Computed values

| crystal | space group | functional | result |
|---|---|---|---|
| Si5C | P3m1 | HSE | unit cell volume (6 atoms) 99.97 Å³; volume per atom 16.66 Å³ |
| tantalum tungsten carbide (Ta2WC3) | No. 164 | GGA-PBEsol | unit cell volume 64.33 Å³; number of atoms in the cell 6 |
| intermetallic La3CuAg | No. 63 | r²SCAN | volume of the unit cell (Z = 4) 573.8 Å³; volume per atom 28.69 Å³ |
| intermetallic Ti2RuIr | No. 225 | r2SCAN+rVV10 | unit cell volume 231.7 Å³; number of atoms in the cell 16 |
| scandium niobate | No. 119 | MACE-MPA-0 (machine-learned potential) | conventional cell volume (12 atoms) 164.3 Å³; volume per atom 13.69 Å³ |
| sodium gallium hydride | No. 121 | r²SCAN | conventional cell volume (12 atoms) 152.9 Å³ |
| rock-salt CsF | Fm-3m | SCAN | unit cell volume 214.5 Å³; number of atoms in the cell 8; volume per atom 26.81 Å³ |
| LiB6C | No. 38 | r²SCAN | conventional cell volume (32 atoms) 237.8 Å³; volume per atom 7.430 Å³ |
| Cd4SSe3 | No. 156 | GGA-PBEsol | unit cell volume 217.1 Å³; number of formula units Z 1 |
| TiV2Sb | Ama2 | PET-OMat-S (machine-learned potential) | cell volume (16 atoms) 254.0 Å³; volume per atom 15.88 Å³ |
| gallium scandium aluminum nitride (GaSc2Al2N5) | No. 12 | PET-MAD-S 1.6+D3(BJ) (machine-learned potential) | volume of the unit cell 383.9 Å³; number of formula units Z 4; volume per atom 9.598 Å³ |
| PdPt2Pb7 | Fmm2 | EAM (force field) | conventional cell volume (Z = 8) 2231 Å³ |
| palladium bismuth arsenide (Pd6Bi2As) | No. 189 | r²SCAN | unit cell volume (Z = 1) 162.8 Å³; volume per atom 18.09 Å³ |
| In4As3Sb | No. 121 | LDA | unit cell volume 460.4 Å³; number of formula units Z 2 |
| intermetallic Zr3Ir2Zn3 | No. 189 | r²SCAN | conventional cell volume (Z = 1) 145.5 Å³ |
| Tl3CrSb2Te6 | No. 12 | r2SCAN+rVV10 | volume of the conventional unit cell (Z = 2) 758.2 Å³ |